Computed values

Calculations on ZnRu6V5 (Cmmm) with r2SCAN with spin–orbit coupling yield a spin magnetisation of 0.16 T.